Simulation summary

Within PBEsol, MnFeLaSi2 [I-4m2] is found to have a volume of the unit cell of 161.8 Å³ and a number of formula units Z of 2.
Within r2SCAN, pyrite-type platinum dibismuthide is found to have a cell volume of 310.2 Å³, a number of atoms in the cell of 12 and a volume per atom of 25.85 Å³.
NiGeTe [P2_13] was studied in r2SCAN, where its unit cell volume (Z = 4) equals 222.7 Å³ and its volume per atom equals 18.56 Å³.
Within PBEsol, Al3Sb2As [Cmcm] is found to have a unit-cell volume (Z = 4) of 514.3 Å³ and a volume per atom of 21.43 Å³.